{"formula": "TiGeO4", "sg": "F-43m", "xc": "LDA", "unit cell volume (24 atoms) [Å³]": 524.5}
{"formula": "Hf2Cu2PbSiAs2", "sg": "P-4m2", "xc": "r2SCAN", "unit cell volume (8 atoms) [Å³]": 138.6, "volume per atom [Å³]": 17.33}
{"formula": "corundum-type In2O3", "sg": "R-3c", "xc": "PBEsol", "unit cell volume (hexagonal axes, 30 atoms) [Å³]": 382.5}
{"formula": "FeO₆Si₂Zn", "sg": "C2/c, No. 15", "xc": "r2SCAN+U", "unit cell volume (40 atoms) [Å³]": 453.2}
{"formula": "Ba3U2O7", "sg": "C2", "xc": "r2SCAN+U", "unit cell volume [Å³]": 448.6, "number of atoms in the cell": 24}
{"formula": "BiSbS3", "sg": "P21/m", "xc": "PBE+D3(BJ)", "unit cell volume [Å³]": 247.9, "number of atoms in the cell": 10}
{"formula": "Ba₂GaO₆Os", "sg": "Fm-3m, No. 225", "xc": "PBEsol", "remark": "not the ground state", "unit cell volume [Å³]": 504.6, "number of atoms in the cell": 40}
{"formula": "AgZnZr₆", "sg": "Pm-3, No. 200", "xc": "PBEsol", "unit cell volume [Å³]": 161.7, "number of atoms in the cell": 8, "volume per atom [Å³]": 20.21}
{"formula": "NbSSe", "sg": "P6₃mc, No. 186", "xc": "optB88-vdW", "unit cell volume (Z = 2) [Å³]": 129.7}
{"formula": "MgPt₃", "sg": "Pm-3m, No. 221", "xc": "r2SCAN", "unit cell volume [Å³]": 60.64, "number of atoms in the cell": 4}
{"formula": "Cu₂Gd₅Hg", "sg": "I4/mcm, No. 140", "xc": "PBE+U", "unit cell volume (Z = 4) [Å³]": 841.9, "volume per atom [Å³]": 26.31}
{"formula": "BaCoF₄", "sg": "Cmc2₁, No. 36", "xc": "LDA", "unit cell volume (Z = 4) [Å³]": 326.2}
{"formula": "BaThO3", "sg": "Pnma", "xc": "r2SCAN+rVV10", "unit cell volume (20 atoms) [Å³]": 361.8}
{"formula": "Bi₂S₂Te", "sg": "Pnma, No. 62", "xc": "r2SCAN+rVV10", "unit cell volume (20 atoms) [Å³]": 566.2}
{"formula": "MnRhTe₄", "sg": "P2/m, No. 10", "xc": "r2SCAN+rVV10", "unit cell volume [Å³]": 151.0, "number of formula units Z": 1}
{"formula": "In₃Ti₅", "sg": "P6₃/mcm, No. 193", "xc": "r2SCAN", "unit cell volume [Å³]": 306.7, "number of atoms in the cell": 16, "volume per atom [Å³]": 19.17}
{"formula": "Ba₂CdO₃", "sg": "C2/c, No. 15", "xc": "PBEsol", "unit cell volume (48 atoms) [Å³]": 901.1}
{"formula": "AgO₆TaW", "sg": "Ima2, No. 46", "xc": "r2SCAN", "unit cell volume [Å³]": 556.2, "number of formula units Z": 4, "volume per atom [Å³]": 15.45}
{"formula": "GaNi₁₄Rh", "sg": "Amm2, No. 38", "xc": "r2SCAN", "unit cell volume (Z = 2) [Å³]": 350.4}
{"formula": "BiNaS₈W₂", "sg": "C2/m, No. 12", "xc": "r2SCAN", "unit cell volume [Å³]": 1123, "number of formula units Z": 4}
{"formula": "F₂InNa", "sg": "R-3m, No. 166", "xc": "r2SCAN", "unit cell volume (hexagonal axes) [Å³]": 178.1, "number of atoms in the cell": 12}
{"formula": "MoRhTi₂", "sg": "Pm-3m, No. 221", "xc": "r2SCAN", "unit cell volume (Z = 4) [Å³]": 242.4}
{"formula": "NbW₃", "sg": "P4/mmm, No. 123", "xc": "LDA", "unit cell volume (Z = 1) [Å³]": 62.74}
{"formula": "Mo3S3Br", "sg": "R-3", "xc": "r2SCAN+rVV10", "unit cell volume (hexagonal axes) [Å³]": 816.9, "number of formula units Z": 6}